Computed values

Q: What does r2SCAN give for AgAsTeO₆ (P-31c, no. 163)?
A: The maximum polar-mode LO frequency ωLO is 717 cm-1.

Q: What does r2SCAN give for Ta2Au2Ge (P1)?
A: The formation enthalpy is -0.17 eV atom⁻¹.

Q: What does r2SCAN give for 119Sn Mössbauer spectroscopy of Y₂MgIr₄Sn₃ (P-4m2, no. 115)?
A: The mean IS (vs. CaSnO₃ or SnO₂) is 1.45 mm/s.

Q: What does PBEsol give for CuAlSe2 (P42/m)?
A: The C33 is 50.87 GPa, the C44 is 2.53 GPa, the Poisson's ratio (Voigt–Reuss–Hill average) is 0.302, the longitudinal sound speed in the polycrystalline material is 2.311 km/s, the transverse wave speed cT in a polycrystalline solid is 1.232 km/s and the elastic Debye temperature θD is 140.5 K.

Task: estimate the r2SCAN result for Si(111) contacted by La₅Si₃.
Answer: interfacial energy 0.145 J/m2

Task: estimate the r2SCAN result for Sc2Ti2O7 (C2/m).
Answer: density 3.43 g/cc and cohesive energy 6.95 eV atom⁻¹

Task: estimate the r²SCAN+U+rVV10 result for KNiScCl₆ (P312, no. 149).
Answer: electric field gradient (EFG) Vzz at chlorine nuclei -6.95 ×10²¹ V/m², η of the EFG at Cl 0.60, Cl NQCC (absolute value) 13.7 MHz and position of the highest-frequency peak in the chlorine NQR spectrum 7.27 MHz

Q: What does r²SCAN+rVV10 give for C₃H₁₂Ag₂Br₂N₆S₃ (P2/c, no. 13)?
A: The energy above the convex hull is 53 meV per atom, the cohesive energy is 3.82 eV atom⁻¹ and the density is 2.89 g/cc.

Task: estimate the r²SCAN+U result for Lu7HfW8O32 (P1) (remark: the magnetic order is undecided).
Answer: net magnetization 0.19 μ_B/atom

Task: estimate the r²SCAN+rVV10 result for rhombohedral Bi₂Te₂S(0001) on a rhombohedral RbLaS₂(0001) substrate.
Answer: interfacial work of separation 0.22 J/m2 and minimum atom–atom distance between film and substrate 3.82 Å

Q: What does r2SCAN give for LaRuIr₂Al₄ (R-3m, no. 166)?
A: The G is 71.1 GPa, the elastic modulus is 181 GPa, the Poisson's ratio (μ) is 0.27, the density is 8.76 g/cc, the incompressibility K is 126 GPa and the elastic anisotropy (universal index) is 0.87.

Q: What does rVV10+SOC give for a freestanding sheet of neptunyl(VI) fluoride (R-3m, no. 166) (2-layer)?
A: The surface ionization potential is 7.51 eV.

Task: estimate the r2SCAN result for La₄Pd₁₂Al (Im-3m, no. 229).
Answer: L* 75, CIELAB red-green coordinate a* -3, CIELAB b* (+ yellow, − blue) 0.00 and C*ab 3

Task: estimate the HSE06 result for Ca3Ga2P4 (C2/c).
Answer: calculated VBM–CBM gap 1.68 eV

Q: What does HSE06 give for Cs₂MnBr₄Cl₂ (I4/mmm, no. 139)?
A: The calculated VBM–CBM gap is 1.19 eV.

Q: What does r2SCAN give for CaLa₂Pd₃ (P4/mmm, no. 123)?
A: The La NQCC (absolute value) is 11.8 MHz and the position of the highest-frequency peak in the lanthanum NQR spectrum is 2.53 MHz.